Calculated properties

According to r2SCAN+rVV10, triclinic C6H6ClO2PSn (No. 2) has a distance between the nearest hydrogen and carbon atoms of 1.08 Å, a nearest-neighbour C–C distance of 1.39 Å, a distance between the nearest hydrogen and phosphorus atoms of 1.41 Å, a distance between the nearest phosphorus and oxygen atoms of 1.52 Å, a distance between the nearest tin and oxygen atoms of 2.12 Å and a distance between the nearest tin and chlorine atoms of 2.55 Å.

According to DFT-r2SCAN, orthorhombic Ba2GeS3F2 (No. 62) has a static dielectric constant of 9.2.

According to DFT-r2SCAN, Y2Co2Sn (Cmmm) has a V/N of 20.9 Å^3/atom.

According to r2SCAN+rVV10 with HSE06 band edges, a bilayer with ZrSe2 on top of PtSSe has a conduction band step from PtSSe to ZrSe2 of -0.963 eV.

According to DFT-HSE06, P occupying the Si site at the junction of C49 TiSi2(021) with Si(110) (1.19×10¹⁴/cm²) (remark: the contact is strongly strained; an idealized interface; the same calculation in r2SCAN failed its lab check) has an energy on the substitutional site in the interior of Si relative to the main interface site of 1.16 eV, an energy at the substitutional site in the third Si atomic layer relative to the main interface site of 0.68 eV, a ΔE (Si-substitutional, 4th atomic layer of C49-TiSi2, vs. main interface site) of 0.00 eV and a −E_seg for a dopant on the Si site in bulk C49-TiSi2, with E_seg = E(main interface site) − E(bulk) of 0.57 eV.

At the DFT-r2SCAN level, Mg3GeN (Pm-3m) shows an inverse volume compressibility of 86.9 GPa.

According to r2SCAN + SOC, electrons in K4SiO4 (P21/c) has a maximum S²σ/τ at 300 K of 2.9 ×10¹⁰ W/(m K² s), a maximum S²σ/τ at 600 K of 8.2 ×10¹⁰ W/(m K² s) and a maximum S²σ/τ at 900 K of 14 ×10¹⁰ W/(m K² s).

According to DFT-PBEsol, tetragonal Co8Cu9Se16 (No. 121) has a total magnetic moment per atom of 0.00 μ_B/atom.

According to DFT-r2SCAN, orthorhombic Cu5Pt3 (No. 65) has an interband part of Im ε(ω) at a photon energy of 3 eV of 12 and an interband part of Im ε(ω) at a photon energy of 5 eV of 5.1.

At the r2SCAN+rVV10 with HSE06 band edges level, the monoclinic Al2O3(100)/orthorhombic LaYO3(100) heterojunction shows a valence band step from LaYO3 to Al2O3 of -0.523 eV and a conduction band step from LaYO3 to Al2O3 of -0.240 eV.

At the r2SCAN+rVV10 level, cubic GaSb(110)/cubic InP(110) shows a separation work of 1.55 J/m^2, a closest atomic contact across the interface of 2.35 Å and an interface dipole (ID) of -0.0738 eV.

At the r2SCAN+rVV10 level, non-crystalline BCN:H (48 at.% B, 8 at.% C, 39 at.% N and 5 at.% H, mass density 3.013 g cm⁻³) (remark: a learned potential made the glass; the glass is under strong stress; this method failed its lab check; its conductivities tend to be low) shows a κAF at 600 K of 3.21 W m-1 K-1.

At the DFT-r2SCAN level, hexagonal ScC8 (No. 191) shows a ΔHf of 0.01 eV per atom.

According to DFT-HSE06, triclinic Bi2TlCl7(100) surface (No. 2) (Cl-terminated, with Tl and Cl beneath, from the bulk band edges) has an E_vac − E_CBM of 3.30 eV.

According to r2SCAN + SOC, monoclinic BeP2 (beryllium diphosphide) (No. 14) has an intrinsic carrier concentration at 600 K of 6.8e+14 cm^-3 and an intrinsic carrier concentration at 900 K of 6.9e+16 cm^-3.

According to DFT-r2SCAN, cubic YLa3O6 (No. 206) has an αe of 2.25, a binding energy of the electron polaron of 153 meV, a polaron effective mass m*p (electron) of 1.0 m₀, a hole Fröhlich coupling constant of 3.46, a binding energy E_pol of a hole polaron of 240 meV and a hole polaron effective mass of 3.3 m₀.